| compound | symmetry | system | theory | cell length a [angstrom] | b lattice parameter [angstrom] | lattice constant c [angstrom] | average distance from the dopant site to its 2 nearest neighbors [angstrom] | change in average atomic volume [%] |
|---|---|---|---|---|---|---|---|---|
| GeS2 | #43 | Bi substituting for S (site 2 of 3), 1 out of 24 | GGA-PBEsol | 11.22 | 22.39 | 8.184 | 2.721 | 3.658 |